First-principles data

* AlGa2MnSe6 [C2/c]: DFT (r2SCAN) occupation n_4p per Se atom 4.6, mean energy of the filled selenium 4p states measured from the Fermi level -2.95 eV
* CuAgAuPd [P4mm]: v2-sregTM density of electronic states g(E) within roughly 0.2 eV on either side of the Fermi level 0.304 states/eV per atom, mean Fermi speed 8.729 10⁵ m/s